DFT results

DFT-r2SCAN run on NiMn₅Si₆ in P2₁/m, monoclinic finished: elastic shear modulus = 80 GPa, modulus of elasticity in tension = 193 GPa
DFT-r2SCAN run on AlRhBa in Pnma, orthorhombic finished: elastic shear modulus = 16.5 GPa, modulus of elasticity in tension = 42.1 GPa, Poisson's coefficient ν = 0.27, crystal density = 5.73 g/cc, bulk modulus of elasticity = 30.0 GPa, universal anisotropy index (5G_V/G_R + K_V/K_R − 6) = 0.97
DFT-r2SCAN run on Zn₄AgPt₅ in P4/mmm, tetragonal finished: elastic shear modulus = 63.1 GPa, modulus of elasticity in tension = 170 GPa, Poisson's coefficient ν = 0.35, crystal density = 15.4 g/cc, bulk modulus of elasticity = 190 GPa, universal anisotropy index (5G_V/G_R + K_V/K_R − 6) = 1.0
DFT-r2SCAN run on Cu2ZrSn in Fm-3m finished: elastic shear modulus = 28 GPa, modulus of elasticity in tension = 79 GPa
r²SCAN+U run on WMnMg₂O₆ in R3, rhombohedral finished: elastic shear modulus = 68.6 GPa, modulus of elasticity in tension = 178 GPa, Poisson's coefficient ν = 0.30, crystal density = 5.86 g/cc, bulk modulus of elasticity = 147 GPa, universal anisotropy index (5G_V/G_R + K_V/K_R − 6) = 0.49
r²SCAN+rVV10 run on C₄H₁₄CuK₂N₆O₈ in P2₁/c, monoclinic finished: elastic shear modulus = 8.5 GPa, modulus of elasticity in tension = 22.5 GPa, Poisson's coefficient ν = 0.32, crystal density = 2.08 g/cc, bulk modulus of elasticity = 20.2 GPa, universal anisotropy index (5G_V/G_R + K_V/K_R − 6) = 1.1
DFT-r2SCAN run on Zn₄Ba₃Ge₄ in Immm, orthorhombic finished: elastic shear modulus = 35.6 GPa, modulus of elasticity in tension = 86.5 GPa, Poisson's coefficient ν = 0.21, crystal density = 5.89 g/cc, bulk modulus of elasticity = 49.7 GPa, universal anisotropy index (5G_V/G_R + K_V/K_R − 6) = 0.20
DFT-r2SCAN run on Hg₂Pd₅Ti in P4/mmm, tetragonal finished: elastic shear modulus = 54 GPa, modulus of elasticity in tension = 144 GPa